Computed values

formula & symmetry & functional & result \\
\hline
triclinic CsCoS$_2$O$_8$ & No. 2 & r2SCAN+U & conventional cell volume (Z = 1) 181.3 Å³; volume per atom 15.11 Å³ \\
orthorhombic GaInMg$_2$Ba & No. 42 & MS0 & unit cell volume (Z = 4) 555.6 Å³; volume per atom 27.78 Å³ \\
MgZnSn2O6 & R3 & MACE-MPA-0 (machine-learned potential) & volume of the unit cell (hexagonal axes) 348.3 Å³; number of formula units Z 3; volume per atom 11.61 Å³ \\
Rh7Ga8 & I4/mmm & r2SCAN & cell volume 411.9 Å³; number of formula units Z 2 \\
monoclinic HfBa$_2$Se$_4$ & No. 11 & r2SCAN & volume of the conventional unit cell 473.4 Å³; number of formula units Z 2 \\
cubic Hg$_4$Rh & No. 229 & PBEsol & unit-cell volume 238.4 Å³; number of atoms in the cell 10; volume per atom 23.84 Å³ \\
orthorhombic Al$_5$Ru$_4$Ti & No. 65 & r2SCAN & volume of the unit cell 275.2 Å³; number of formula units Z 2 \\
tetragonal Nb$_4$Ta$_3$Hf & No. 123 & PBEsol & cell volume V 143.4 Å³; number of atoms in the cell 8 \\
cubic RhScS & No. 216 & MACE-MPA-0 (machine-learned potential) & volume of the unit cell (12 atoms) 217.6 Å³ \\
hexagonal CaBaSe$_2$ & No. 194 & r2SCAN+rVV10 & volume of the unit cell 243.1 Å³; number of atoms in the cell 8 \\
rhombohedral Zn$_8$AgY$_3$ & No. 160 & r2SCAN & cell volume (hexagonal axes) 646.9 Å³; number of formula units Z 3 \\
rhombohedral Al$_8$Sc$_2$Mg$_3$Te$_8$S$_{10}$ & No. 166 & HSE06+D3 & unit cell volume (hexagonal axes) 2273 Å³; number of atoms in the cell 93 \\